Simulation summary

compound & symmetry & system & method & remark & most positive stable charge state [e] \\
\hline
β-Si$_3$N$_4$ & - & oxygen–aluminum defect pair (O$_{i}$–Al$_{Si}$) & HSE06 & shallow levels aren't counted & 1 \\
monoclinic HfO$_2$ & #14 & vacancy–calcium defect pair (V$_{O}$–Ca$_{Hf}$) & HSE06 & the host may rearrange around Ca_Hf–v_O(+2); a lower state of Ca_Hf–v_O(+2) may be missing; shallow levels aren't counted & 2 \\